Computed values

[r²SCAN] cubic N3O3YZr3 (space group I2_13): volume of the conventional unit cell = 1080 Å³, number of atoms in the cell = 80
[PBEsol] trigonal AlGaInSb3 (space group P3m1): volume of the unit cell = 184.9 Å³, number of formula units Z = 1, volume per atom = 30.82 Å³
[r²SCAN] ThWOs2 (space group R-3m): unit cell volume (hexagonal axes) = 681.8 Å³, number of atoms in the cell = 36
[r²SCAN] orthorhombic K2O5Si2 (space group Pccn): volume of the conventional unit cell (72 atoms) = 1166 Å³, volume per atom = 16.19 Å³
[EAM (force field)] Au2Ag (space group Immm): conventional cell volume = 100.7 Å³, number of formula units Z = 2, volume per atom = 16.78 Å³
[MACE-MPA-0 (machine-learned potential)] rhombohedral LiNbO3 (space group R-3c): unit-cell volume (hexagonal axes) = 305.8 Å³, number of atoms in the cell = 30
[r2SCAN+rVV10] tetragonal AlBeLiMgTe4 (space group I-4): unit cell volume (Z = 2) = 455.5 Å³
[r²SCAN] hexagonal MoNb2Se6V (space group P6_322): unit-cell volume (20 atoms) = 404.8 Å³
[r²SCAN] hexagonal Al3CHf5 (space group P6_3/mcm): cell volume V (Z = 2) = 324.2 Å³
[HSE06] orthorhombic Au4CsO4Rb3 (space group Imm2): unit cell volume (24 atoms) = 611.8 Å³
[PBEsol] Ta3V2CN4 (space group P3m1): unit-cell volume (10 atoms) = 99.14 Å³
[r2SCAN+rVV10] tetragonal Au2BaSe2 (space group I4_1/amd): volume of the unit cell = 578.4 Å³, number of atoms in the cell = 20, volume per atom = 28.92 Å³
[PBEsol] full-Heusler Co2FeGe: unit cell volume = 180.1 Å³, number of atoms in the cell = 16
[vdW-DF2] B3 BeTe: volume of the conventional unit cell = 193.0 Å³, number of atoms in the cell = 8
[r²SCAN] KAg3ZrSe2S2 (space group Cmm2): unit cell volume = 502.8 Å³, number of atoms in the cell = 18, volume per atom = 27.94 Å³
[MACE-MPA-0 (machine-learned potential)] cubic ordered Hf0.5Zr0.5Ir2 (space group F-43m): unit cell volume = 405.7 Å³, number of atoms in the cell = 24
[PBEsol] La3Ga5SnO14 (space group P321): volume of the unit cell = 303.7 Å³, number of atoms in the cell = 23, volume per atom = 13.20 Å³
[HSE06] monoclinic CdGeMgRh2 (space group Cm): unit-cell volume (10 atoms) = 172.0 Å³, volume per atom = 17.20 Å³
[r²SCAN] tetragonal C2GeLa2Si3Ta4 (space group I4mm): cell volume (24 atoms) = 425.6 Å³
[r²SCAN] AlInC3N6 (space group R3c): unit cell volume (hexagonal axes, Z = 6) = 809.7 Å³, volume per atom = 12.27 Å³
[HSE06] rhombohedral F6RbTa (space group R-3m): volume of the conventional unit cell (hexagonal axes, Z = 3) = 452.0 Å³
[r²SCAN] tetragonal CuMoNi14 (space group P4/mmm): unit cell volume (16 atoms) = 173.4 Å³
[r²SCAN] Ba3Pd2ScO9 (space group P-3m1): unit cell volume = 200.7 Å³, number of atoms in the cell = 15
[EAM (force field)] trigonal AlMoTi (space group P3m1): conventional cell volume (Z = 1) = 52.11 Å³